Computed values

tetragonal Fe2PaVO8 in I-4m2 was studied in r2SCAN+U, where its EFG V_zz (V) equals 11.3 ×10²¹ V/m², its electric field gradient asymmetry η at the vanadium nucleus equals 0.00, its abs(C_Q) for V equals 14.3 MHz and its max. NQR freq. (V) equals 3.05 MHz. A (01-12)-oriented surface of rhombohedral Ba3Y4O9 in R32 was studied in r2SCAN+rVV10, where its surface energy σ equals 1.07 J m-2. Within r2SCAN+rVV10, triclinic C12H8Cl2FeO4S8 in P-1 is found to have a calculated band gap of 0.14 eV. Within r2SCAN+U, tetragonal NaPu4Br10 in I4/m is found to have an EFG V_zz (Na) of -0.04 ×10²¹ V/m². Within DFT-r2SCAN, orthorhombic ErAsTe in Pnma is found to have a ΔH_f of -1.32 eV atom⁻¹. tetragonal Ba2MgAu4In3 in P-4m2 was studied in DFT-r2SCAN, where its perceptual lightness L* equals 84, its CIELAB a* equals -3, its b* value equals 3 and its CIELAB chroma C* equals 4. Within DFT-r2SCAN, orthorhombic BaMnS2 in Pnma is found to have a maximum local magnetic moment of 4.01 μB, a saturation magnetisation μ_0M_s of 0.00 T and an energy of the lowest non-ferromagnetic order relative to the ferromagnetic state of -152 meV per magnetic atom. Within r2SCAN+rVV10, the AlNbO4(001)/MoO3(100) interface is found to have an interfacial work of separation of 0.29 J m-2, a minimum distance across the interface d_min of 2.38 Å and a dipole potential step across the interface of 0.32 eV. Within DFT-r2SCAN, monoclinic Sr2Pd2Cu in C2/c is found to have a reflectance at 450 nm of 45 %, a reflectance at 550 nm of 44 %, a reflectance at 633 nm of 49 % and a reflectance at 650 nm of 50 %. Within r2SCAN+rVV10, LaPS4 in I41/acd (at 300 K) is found to have a third-order anharmonic force in classically sampled thermal configurations as a percent of the harmonic force of 17, a % of heat-carrying phonon scattering from 4ph processes of 6 and a percentage contribution of tunneling to thermal conductivity of 10. Within r2SCAN+rVV10, monoclinic Ra2LaAg5S6 in C2/m is found to have a ΔH_f of -1.23 eV atom⁻¹. Neutral Au_Nb (site 2 of 7) in orthorhombic Nb13Au3 in Amm2 (Nb-rich limit, 32-atom supercell) was studied in DFT-PBEsol, where its defect formation enthalpy ΔH_f equals 0.30 eV. tetragonal SrIn2Ga2 in I4/mmm was studied in DFT-r2SCAN, where its unscreened plasma energy of the conduction electrons equals 5.14 eV, its minimum Drude plasma frequency over polarization directions equals 3.49 eV, its energy of the lowest-lying plasmon equals 11.67 eV, its plasmonic figure of merit −ε′/ε″ at 633 nm equals 0.12, its α_s (opaque sample) equals 36 % and its VLT (10 nm film) equals 21 %. Within DFT-r2SCAN, cubic YScIrZn in F-43m is found to have a distance between the nearest scandium and iridium atoms of 2.92 Å, a distance between the nearest yttrium and iridium atoms of 2.92 Å and a distance between the nearest yttrium and zinc atoms of 2.92 Å. Within HSE06+SOC, holes in HfVO4F in C2/m (remark: The holes are so heavy that they may hop rather than move in bands, which the calculation assumes) is found to have a maximum PF/τ at 300 K of 12 ×10¹⁰ W/(m K² s), a maximum PF/τ at 600 K of 11 ×10¹⁰ W/(m K² s) and a maximum PF/τ at 900 K of 9.6 ×10¹⁰ W/(m K² s). RuIr3 in Pm-3m was studied in DFT-HSE06, where its calculated band gap equals 0.00 eV.